At the DFT-r2SCAN level, chalcopyrite BeGeP2 shows a crystal density of 3.414 g/cc, a mean NN distance of 2.212 angstrom, an a-axis length of 5.184 angstrom, a c-axis length of 10.40 angstrom and a mean interatomic distance between beryllium and its 4 nearest neighbouring atoms of 2.174 angstrom.
According to DFT-r2SCAN, monoclinic Ga2S3 (space group Cc) has a Fröhlich coupling constant α for electrons of 0.719, an electron-polaron binding energy Eb of 26 meV, a polaronic electron mass of 0.31 mₑ, a Frohlich coupling strength for holes of 1.50, a polaron binding energy Ep (holes) of 57 meV and an effective longitudinal optical phonon frequency of 36 meV.
According to r²SCAN+D4, RbBa2TlI6 (space group No. 146) (remark: doubtful) has an orientationally averaged effective hole mass (harmonic average) of 3.039 mₑ.
According to DFT-r2SCAN, YIr3Si2 (space group No. 191) has a shortest Ir–Si bond length of 2.43 angstrom and a shortest Y–Si bond length of 3.19 angstrom.
At the r²SCAN with HSE06 band edges level, Al on Si's site in BaCa2MgSi2O8 (space group P-3) shows a (+1/0) defect level above the top of the valence band of 0.08 eV, a donor ionization energy (+1/0) of 6.86 eV, an acceptor ionization energy (0/-1) of 1.37 eV and a (0/-1) defect level below the bottom of the conduction band of 5.56 eV.
According to r²SCAN with spin–orbit coupling, hole transport in Ba2LaSbO6 (space group No. 148) has a S (300 K, doping 1e+18 cm⁻³) of 797 uV/K, a S (300 K, doping 1e+19 cm⁻³) of 599 uV/K, a S (300 K, doping 1e+20 cm⁻³) of 400 uV/K and a S (300 K, doping 1e+21 cm⁻³) of 199 uV/K.
At the a dielectric-dependent hybrid with spin–orbit coupling level, the BaxSr1−xTiO3 (x = 0.5)–KxAg1−xNbO3 (x = 0.5) heterointerface, (001) orientation, at the in-plane lattice constant of SrTiO3 shows a VBM of Ba0.5Sr0.5TiO3 relative to K0.5Ag0.5NbO3 of -0.276 eV, a theoretical Eg(Ba0.5Sr0.5TiO3) of 3.300 eV and a theoretical Eg(K0.5Ag0.5NbO3) of 2.588 eV.
According to LAK, Cs2Hg3S4 (space group No. 72) has an enthalpy of formation of -0.6 eV per atom.
According to HSE06 with spin–orbit coupling, the InxGa1−xAs (x = 0.8125)–AlAs1−xSbx (x = 0.4375) heterointerface, (001) orientation, at the in-plane lattice constant of InP has a CBM of AlAs0.5625Sb0.4375 relative to In0.8125Ga0.1875As of 0.955 eV, a VBM of In0.8125Ga0.1875As relative to AlAs0.5625Sb0.4375 of 0.176 eV, a theoretical Eg(In0.8125Ga0.1875As) of 0.421 eV and a theoretical Eg(AlAs0.5625Sb0.4375) of 1.55 eV.
At the DFT-r2SCAN level, In2O(PO4) (space group No. 2) shows a u_rms(In) along a at 298 K of 0.074 angstrom, an RMS atomic displacement (In, b axis, 298 K) of 0.071 angstrom, a root-mean-square displacement of indium along the c axis at 298 K of 0.084 angstrom, a u_rms(P) along a at 298 K of 0.072 angstrom, an RMS atomic displacement (P, b axis, 298 K) of 0.062 angstrom and a root-mean-square displacement of phosphorus along the c axis at 298 K of 0.067 angstrom.
According to r²SCAN+rVV10, indium monoselenide (0001) [P-6m2] deposited on BBO(11-20) has an interface separation energy of 0.29 J/m^2, a shortest nearest-neighbor distance across the interface of 2.96 angstrom and a dipole-induced potential shift at the interface of 0.46 eV.
According to PBEsol+SOC, the (110) surface of USeTe (space group No. 62) (3.7-Å-thick slab) has a largest atomic spin magnetic moment of 1.914 μB and a max. abs. orbital moment on a single atom of 3.590 μB.
According to DFT-HSE06, Pb2ZnFeO6 (space group No. 146) has a theoretical smallest direct gap of 0.67 eV.
According to r²SCAN+U, CaNiVO(PO4)2 (space group No. 62) has a magnetic moment per atom of 0.0 μB/atom.
At the DFT-PBEsol level, BaTaNO2 (space group No. 99) shows an orientationally averaged effective hole mass (harmonic average) of 0.488 mₑ, a GH of 98.40 GPa, a modulus of elasticity (Hill average) of 242.4 GPa, a C11 of 366.3 GPa, a C12 of 111.3 GPa and a C13 of 94.61 GPa.
At the r²SCAN+D3(BJ)-ATM level, Nb3Ru4In (space group No. 166) (+1.5% (0001) biaxial strain) shows an atomic volume of 16 Å³/atom.